{"formula": "C3H10BF4N", "sg": "P21/m", "xc": "r2SCAN+rVV10", "field gradient Vzz (B) [×10²¹ V/m²]": 0.164, "field gradient's asymmetry (B)": 0.01, "quadrupole coupling size (B) [MHz]": 0.161, "highest NQR line (B) [MHz]": 0.080, "field gradient Vzz (N) [×10²¹ V/m²]": -2.00, "field gradient's asymmetry (N)": 0.07}
{"formula": "CrAl12", "sg": "#204", "xc": "GGA-PBEsol", "Poisson's ratio (Hill average)": 0.239, "longitudinal speed of sound in a polycrystal [km/s]": 7.604, "transverse speed of sound in a polycrystal [km/s]": 4.455, "elastic Debye temperature [K]": 584.1}
{"formula": "ordered Hf0.5Zr0.5Ni6Sb", "sg": "#139", "xc": "GGA-PBEsol", "formation energy [eV per atom]": -0.3}
{"formula": "TaBO4 (tantalum orthoborate)", "sg": "#141", "case": "600 K", "xc": "r²SCAN", "frequency below which heat is carried (50%) [cm-1]": 96, "frequency below which heat is carried (90%) [cm-1]": 279}
{"formula": "IrIn2", "sg": "#225", "case": "(331) surface", "xc": "r²SCAN", "surface energy [J/m²]": 1.1}
{"formula": "SrRhGa5", "sg": "#123", "xc": "r²SCAN", "bulk modulus [GPa]": 69}
{"formula": "NiPt5", "sg": "P-62m", "xc": "r²SCAN", "colour CIELAB (L*)": 86, "colour CIELAB (a*)": 1, "colour CIELAB (b*)": 5, "colour CIELAB (C*)": 5}
{"formula": "Li2NbOF5", "sg": "#5", "xc": "r²SCAN", "electron density of states mass [m_e]": 23, "effective density of conduction states at 300 K [per cm³]": 2.8e+21, "distance to the next conduction band [eV]": 0.76, "hole mass [m_e]": 18, "hole density of states mass [m_e]": 17, "effective density of valence states at 300 K [per cm³]": 1.7e+21}